Calculated properties

Q: What does r2SCAN give for Mg2CsF5 (Imma, orthorhombic)?
A: The net moment per formula unit is 0.00 μB.

Q: What does PBEsol give for Sr3NiPtO6 (R-3c) (remark: other calculations of this phase find no net moment)?
A: The total spin moment is 2.00 μB/formula unit.